Computed values

K2CuAs (Cmcm), at 300 K; r2SCAN+rVV10; lattice component of thermal conductivity (κ_l): 1.4 W/m-K; isotopically pure lattice thermal conductivity: 1.4 W/m-K; κ_ph with boundary scattering for 100 nm grains: 1.2 W/m-K; lattice thermal diffusivity (D_lat): 0.95 mm²/s; volumetric specific heat at constant volume: 1.48 MJ/(m³ K); anharmonic phonon linewidth as a percentage of phonon frequency (weighted by heat capacity): 4.4
SnGaCuSe4 (I-4), at 300 K; r2SCAN+rVV10; lattice component of thermal conductivity (κ_l): 5.3 W/m-K; isotopically pure lattice thermal conductivity: 5.4 W/m-K; κ_ph with boundary scattering for 100 nm grains: 2.8 W/m-K; lattice thermal diffusivity (D_lat): 3.3 mm²/s; volumetric specific heat at constant volume: 1.60 MJ/(m³ K); anharmonic phonon linewidth as a percentage of phonon frequency (weighted by heat capacity): 1.2
SnSb4Te7 (P-3m1), at 300 K; r2SCAN+rVV10; lattice component of thermal conductivity (κ_l): 1.2 W/m-K; isotopically pure lattice thermal conductivity: 1.3 W/m-K; κ_ph with boundary scattering for 100 nm grains: 1.1 W/m-K; lattice thermal diffusivity (D_lat): 1.0 mm²/s; volumetric specific heat at constant volume: 1.25 MJ/(m³ K); anharmonic phonon linewidth as a percentage of phonon frequency (weighted by heat capacity): 3.5
Ga2Te3 (I41md), at 600 K; r2SCAN+rVV10; a-axis lattice thermal conductivity: 0.66 W/m-K; lattice thermal conductivity along [010]: 0.66 W/m-K; lattice thermal conductivity along the c axis: 0.55 W/m-K
NiTi3V2P6O24 (R3), at 300 K; r2SCAN+U; lattice component of thermal conductivity (κ_l): 4.0 W/m-K; isotopically pure lattice thermal conductivity: 4.0 W/m-K; κ_ph with boundary scattering for 100 nm grains: 2.8 W/m-K; lattice thermal diffusivity (D_lat): 1.8 mm²/s; volumetric specific heat at constant volume: 2.23 MJ/(m³ K); anharmonic phonon linewidth as a percentage of phonon frequency (weighted by heat capacity): 2.1
CuSO4 (copper sulfate) (C2/c), at 300 K; r2SCAN; a-axis lattice thermal conductivity: 7.8 W/m-K; lattice thermal conductivity along [010]: 2.5 W/m-K; lattice thermal conductivity along the c axis: 5.2 W/m-K
Ni2MgO4 (I41/amd), at 300 K; r2SCAN+U; a-axis lattice thermal conductivity: 24 W/m-K; lattice thermal conductivity along [010]: 24 W/m-K; lattice thermal conductivity along the c axis: 19 W/m-K
ReNa5O6 (C2/m), at 300 K; r2SCAN; a-axis lattice thermal conductivity: 3.3 W/m-K; lattice thermal conductivity along [010]: 2.6 W/m-K; lattice thermal conductivity along the c axis: 2.9 W/m-K